Computed values

Formula & Space group & Method & Bulk modulus [GPa] \\
\hline
magnesium rhodium aluminum silicide Mg$_{2}$Rh$_{4}$AlSi & P4/mmm, tetragonal & PBEsol & 186 \\